DFT results

V3NiRu2 (Cmmm)
functional: r²SCAN
resistivity–mean free path product along the worst axis: 27.9 ×10⁻¹⁶ Ω m²

boron(III) chloride (P63/m), P = 2 GPa
functional: rVV10
minimum optical phonon frequency ω_min at the Γ point (imaginary modes negative): 62.04 cm^-1

Zn6Au3Ca2 (P31m), v_Au^{0} defect, 33-atom host supercell, chemical potentials taken from the elemental phases
functional: r²SCAN
formation energy E_f: 1.54 eV

delafossite copper(I) ferrite (R-3m)
functional: a learned potential, on slabs that it relaxed and DFT didn't
weighted surface energy ⟨γ⟩ from the Wulff construction (slabs optimised with an ML potential, not with DFT): 0.97 J m⁻²
fractional contribution of the dominant facet family to the Wulff surface area, using MLFF-relaxed rather than DFT-relaxed slabs: 88 %
flatness of the equilibrium crystal shape from slabs relaxed with a machine-learning potential rather than DFT: 1
equilibrium crystal shape (ECS) elongation from MLFF-relaxed slabs without DFT relaxation: 1.854
Wulff shape sphericity (MLIP-relaxed slabs, no DFT relaxation): 0.81

Cd2MgSTe2 (I-4m2)
functional: GGA-PBEsol
E_f: -0.59 eV per atom

Ga4Ti8CN3 (P-3m1)
functional: r²SCAN
reflectance (λ = 450 nm): 50 %
reflectance (λ = 550 nm): 56 %
reflectance (λ = 633 nm): 51 %
reflectance (λ = 650 nm): 51 %

Li2(OH)I (Pnma), interstitial I
functional: HSE
(+/0) donor level above the valence band: 1.73 eV
(+/0) donor level below the conduction band: 3.72 eV
(0/−) acceptor level above the valence band: 1.96 eV
(0/−) acceptor level below the conduction band: 3.49 eV

La4CuAl3O12 (Im-3m)
functional: r²SCAN
d_NN(Al–O): 1.86 Å
d_NN(Cu–O): 1.94 Å
d_NN(La–O): 2.69 Å